[GW (G0W0@r2SCAN)] monoclinic Na6Si2O7 (hexasodium disilicate) [P2/c, no. 13]: computed min. direct gap = 6.221 eV
[hybrid DFT (HSE06)] rhombohedral Al6Si5 [R-3c, no. 167], at 20 gigapascals: computed min. direct gap = 1.387 eV, hole conductivity effective mass (directional harmonic mean) = 0.361 m0
[GLLB-SC] GeAs4S7 [P-3m1]: computed min. direct gap = 1.054 eV
[hybrid DFT (HSE06)] Sr2AlTaO6 [P4/mmm], started as P4/mmm (form 1): computed min. direct gap = 4.482 eV